We ran r2SCAN on Sc4CP2 [Pbam] and found that its field gradient Vzz (C) is -1.42 ×10²¹ V/m², its field gradient's asymmetry (C) is 0.73, its field gradient Vzz (P) is 2.44 ×10²¹ V/m² and its field gradient's asymmetry (P) is 0.12.
When Mg3VIn8Sn4As16 [Cm] is calculated with r2SCAN+rVV10, the shear modulus is 23 GPa and the Young's modulus is 60 GPa.